First-principles data

N_{i} in a-GaO (atomic ratio Ga:O = 40:60) was studied in HSE06 (remark: this method failed its lab check; a learned potential made the glass), where its standard deviation over sites of the transition level above valence band (0/-3) equals 0.18 eV and its standard deviation over sites of the transition level above valence band (+1/-3) equals 0.11 eV.
Within HSE06, Y_{Al} in a-AlO (atomic ratio Al:O = 40:60) (remark: this method failed its lab check; a learned potential made the glass; often metastable; the carrier often lies away from the defect) is found to have a standard deviation over sites of the transition level above valence band (0/-1) of 0.35 eV.
Within HSE06, Nb_{Hf} in a-LaHfO (atomic ratio La:Hf:O = 18.2:18.2:63.6) (remark: this method failed its lab check; a learned potential made the glass) is found to have a standard deviation over sites of the transition level above valence band (+1/0) of 0.11 eV and a standard deviation over sites of the transition level above valence band (0/-1) of 0.27 eV.
Co_{Al} in a-AlSiO (atomic ratio Al:Si:O = 25:12.5:62.5) was studied in HSE06 (remark: this method failed its lab check; a learned potential made the glass; HSE06 spreads holes too much in silica; often metastable), where its standard deviation over sites of the transition level above valence band (-1/-2) equals 0.42 eV.
Within HSE06, Ti_{Al} in a-AlNO (atomic ratio Al:N:O = 42.9:14.3:42.9) (remark: this method failed its lab check in oxides; a learned potential made the glass) is found to have a standard deviation over sites of the transition level above valence band (+1/0) of 0.49 eV and a standard deviation over sites of the transition level above valence band (0/-1) of 0.49 eV.